Computed values

| compound | space group | system | functional | result |
|---|---|---|---|---|
| suredaite (PbSnS3) | - | (100) facet, Pb-terminated, with S (out of SnS), S, Sn (out of SnS), S, Pb and S beneath | r2SCAN+rVV10 | outward displacement of the outermost Pb atoms relative to the slab centre -0.14 Å |
| cubic SrTiO3 | - | (100) facet, terminated by a half-occupied layer of TiO2, with SrO beneath | r²SCAN | outward displacement of the outermost Ti atoms relative to the slab centre -0.11 Å |
| Heusler PrAu2In | - | (100) facet, terminated by a half-occupied layer of Au, with PrIn beneath | r²SCAN | outward displacement of the outermost Au atoms relative to the slab centre -0.29 Å |
| monoclinic Bi2AsS2 | C2/m, No. 12 | (20-1) facet, Bi-terminated, with S beneath | r2SCAN+rVV10 | outward displacement of the outermost Bi atoms relative to the slab centre -0.14 Å |
| Sn(SeO3)2 | P21/c | (011) surface, ending in O over Se and O | r²SCAN | outward displacement of the outermost O atoms relative to the slab centre -0.33 Å |
| rhombohedral CoSnF6 | R-3, No. 148 | (0001) facet, terminated by a half-occupied layer of Co, with 3 F beneath | r2SCAN+U | outward displacement of the outermost Co atoms relative to the slab centre -2.29 Å |
| orthorhombic TmCd3 | Cmcm, No. 63 | (010) facet, terminated by 2 Cd, with Tm beneath | r²SCAN | outward displacement of the outermost Cd atoms relative to the slab centre -0.09 Å |
| monoclinic Sn3(PO4)2 | P2_1/c, No. 14 | (10-2) facet, O-terminated, with O and 2 Sn beneath | r²SCAN | outward displacement of the outermost O atoms relative to the slab centre 0.10 Å |
| YCuOSe | P4/nmm | (102) surface, ending in CuO over Se | r²SCAN | outward displacement of the outermost Cu atoms relative to the slab centre -0.62 Å; outward displacement of the outermost O atoms relative to the slab centre -0.01 Å |
| trigonal Cr2N | P-31m, No. 162 | (11-21) facet, terminated by a half-occupied layer of N, with 3 Cr beneath | r²SCAN | outward displacement of the outermost N atoms relative to the slab centre -0.25 Å |
| monoclinic LaB3O6 | C2/c, No. 15 | (110) facet, O-terminated, with O and B beneath | r²SCAN | outward displacement of the outermost O atoms relative to the slab centre -0.04 Å |
| dolomite-type SrSn(BO3)2 | R-3 | (10-14) surface, ending in O over O and B | r²SCAN | outward displacement of the outermost O atoms relative to the slab centre -0.38 Å |
| wurtzite AlN | P63mc | (10-10) surface, ending in AlN over AlN | r²SCAN | outward displacement of the outermost Al atoms relative to the slab centre -0.26 Å; outward displacement of the outermost N atoms relative to the slab centre -0.05 Å |
| huntite CaMg3(CO3)4 | - | (01-12) facet, terminated by a half-occupied layer of O, with MgC, a half-occupied layer of O and O beneath | r²SCAN | outward displacement of the outermost O atoms relative to the slab centre -0.28 Å |
| tetragonal LaCu2Si2 | I4/mmm, No. 139 | (001) facet, terminated by a half-occupied layer of La, with Si beneath | r²SCAN | outward displacement of the outermost La atoms relative to the slab centre -0.30 Å |
| monoclinic C5H10ErNO8 | P2_1, No. 4 | (101) facet, terminated by O (out of NO2), with 2 O (out of C2H5O2), a half-occupied layer of H, C, C2H5 (out of C2H5O2), NO (out of NO2) and 2 O beneath | r2SCAN+rVV10 | outward displacement of the outermost O atoms relative to the slab centre -1.13 Å |